First-principles data

[r2SCAN meta-GGA] ReTeSe (space group F-43m, cubic): rigidity modulus = 49 GPa, Young modulus = 123 GPa